DFT results

Calculations on β-PbO2 [P42/mnm] with LAK (remark: doubtful: it includes the strain energy of another functional's geometry) yield a formation energy of -1.08 eV/atom. In experiments on PbO2 (P42/mnm), the formation enthalpy is -0.9584 eV/atom (tetragonal, 298 K).